SrMg2H6 (space group P4/mmm) was studied in MACE-MPA-0 (machine-learned potential), where its unit cell volume equals 117.5 Å³ and its number of formula units Z equals 1.